formula; symmetry; system; theory; remark; result
pyrochlore Y₂Mn₂O₇; -; Oᵢ migration, path: the easiest; r²SCAN+U on a learned potential's paths; -; barrier height for migration 1.01 eV
FeTaTe₅; Cmcm; -; r²SCAN+rVV10; -; "average volume of iron atoms by Bader partitioning 12.3 Å3; average volume of tantalum atoms by Bader partitioning 14.8 Å3; average volume of tellurium atoms by Bader partitioning 32.3 Å3"
K₄Cu₂SbAs; Amm2; -; r²SCAN+rVV10; -; "hole mass parallel to the c-axis 0.99 m_e; hole effective mass along a 1.2 m_e; hole effective mass along [010] 5.0 m_e"
La₄CoZn; F4̄3m; -; r2SCAN; -; "Zn quadrupolar coupling magnitude 1.17 MHz; highest Zn NQR frequency 0.351 MHz"
Zr₃Ti₂Ga₃; P6₃/mcm; (213̄1) facet; r2SCAN; -; surface energy per unit area 2.0 J/m^2
C₁₀H₁₀N₆; P1̄; -; r²SCAN+rVV10; -; "C24 0.7 GPa; C25 -1.1 GPa; C26 -3.0 GPa; C34 1.1 GPa; C35 0.4 GPa; C36 -1.3 GPa"
Ca₁₀(O₂)(PO₄)₆; P1; -; HSE06; -; computed bandgap 4.9 eV
Li2PtAl; F-43m; neutral Li-on-Pt antisite, 64-atom cell; HSE06; -; density of states within about 0.4 eV of the Fermi energy 0.303 states/eV per atom
LaY₂BiTa₂O₁₂; C2/c; -; DD-RSH-CAM with spin-orbit coupling; -; computed bandgap 4.2 eV
La₂Pd₄AuSi₃; P4̄m2; -; r2SCAN; -; N(E_F) 0.55 per eV per atom
Zn₂VO₄; C2/m; -; r²SCAN+U; -; specific heat at constant volume at 298 K 0.552 J/g·K
TaNiRuPd; Pmmm; -; r2SCAN; -; "logarithmic derivative of the magnetic moment with respect to volume 3.71; bulk modulus of elasticity 250 GPa"
Zr4AlAs; P4/mcc; -; r2SCAN; metallic, and in good metals electrons carry most of the heat; "bulk/shear modulus ratio 1.53; longitudinal wave velocity 5.88 km/s; transverse speed of sound 3.47 km/s; Debye velocity 3.85 km/s; T_D 420 K; κ_ph,min 0.96 W m-1 K-1"
α-V2O5; Pmmn; O vacancy, site 4e at 0.25 0.1 0.49; HSE06; further charges may be stable; emission FWHM at 300 K for hole capture in charge state +1 0.65 eV
Na₃LiNp₂Se₆; C2/m; -; r²SCAN+rVV10; -; "computed minimum direct energy gap 1.15 eV; computed energy gap including spin-orbit interaction 1.03 eV"
BaSrPdF₆; Aea2; -; r2SCAN; -; "one-dimensional rms displacement of Ba atoms at 0 K 0.038 Å; one-dimensional rms displacement of Sr atoms at 0 K 0.042 Å; one-dimensional rms displacement of Pd atoms at 0 K 0.039 Å; one-dimensional rms displacement of F atoms at 0 K 0.069 Å"
VIr₃; Pm3̄m; pressurized to 9 GPa; BEEF-vdW; -; "density of states within about 0.2 eV of the Fermi energy 0.558 states/eV per atom; average Fermi velocity 4.708 10⁵ m/s"
Ti2C; P-3m1; -; WC; -; "density of states within about 0.2 eV of the Fermi energy 0.800 states/eV per atom; average Fermi velocity 2.399 10⁵ m/s"
CaAg5In; I-4m2; -; r2SCAN; -; "number of electrons in occupied 4d states per Ag atom 9.9; occupied Ag 4d band center relative to the Fermi level -5.04 eV; number of electrons in occupied 5s states per In atom 1.4; occupied In 5s band center relative to the Fermi level -6.13 eV; number of electrons in occupied 5p states per In atom 2.9; occupied In 5p band center relative to the Fermi level -3.06 eV"
Ta3VMo8; Immm; -; r2SCAN; -; "unscreened Drude ħω_p 6.56 eV; lowest principal unscreened plasma frequency 6.29 eV; lowest bulk plasmon energy 10.95 eV; solar absorptance of an opaque sample 35 %; visible light transmission (VLT) through a 10 nm film 16 %; spectral width of the hyperbolic regime 0.00 eV"
Mn₅Ni₆Al; Immm; -; MACE-MPA-0 (machine-learned potential); -; formation enthalpy -0.2 eV atom⁻¹
Ni₂Al₂O₇; C2/m; -; r2SCAN; -; formation enthalpy -2.0 eV atom⁻¹
Tl3UCl7; P1; -; r²SCAN+U; -; "magnitude of the spin contribution to the uranium magnetic moment in the presence of SOC 1.77 μ_B; total spin moment (SOC included) 1.90 μB per formula unit"
AlB₃N₃Sb; R3m; -; PBEsol; -; density of states within about 0.2 eV of the Fermi energy 0.125 states/eV per atom
PbGeBr₄; P2/m; -; SCAN+rVV10; -; computed bandgap 2.4 eV
UBrCl4; P-1; -; HSE06; -; computed bandgap 2.7 eV
I4/mmm Hf3Te2(001) on Fm-3m TiN(100), fit 2; -; -; r²SCAN+rVV10; -; "work of separation 0.661 J/m^2; shortest distance across the interface 3.16 Å; contact potential difference Φ(Hf₃Te₂) − Φ(TiN) 1.37 eV"
ScCoRuSi₂; I4̄m2; -; r2SCAN; -; "ratio of absorption cross-section to particle volume for a small sphere suspended in water at wavelengths of 400 to 700 nm 17 μm²/μm³; ratio of absorption cross-section to particle volume for a small sphere suspended in water at wavelengths of 700 to 1350 nm 6.5 μm²/μm³"
BiHfTaO₆; P3̄1c; -; r2SCAN; -; "number of electrons in occupied 5d states per Ta atom 2.3; Ta 5d-band center vs. VBM (occupied states) -4.66 eV; number of electrons in occupied 2p states per O atom 4.9; O 2p-band center vs. VBM (occupied states) -3.30 eV"
ZrTi₃Ni₁₂; P4/mmm; -; r2SCAN; -; absorptive part ε_2 of the interband dielectric function averaged from 800 to 2500 nm 26
La2ScAlO6; P21/c; La on Sc's site; HSE06; -; "charge-state transition level (2+/+) referenced to the VBM 0.11 eV; charge-state transition level (2+/+) under the CBM 5.79 eV; charge-state transition level (+/0) referenced to the VBM 0.51 eV; charge-state transition level (+/0) under the CBM 5.40 eV"
CoBO₃; R3̄c; -; r²SCAN+U; -; "ion-clamped dielectric constant 5.72; ε_0 − ε_∞ 2.25; refractive index 2.39; birefringence δ 0.141; below-gap reflectance 0.168; electronic polarizability α_e 5.72 Å³ per formula unit"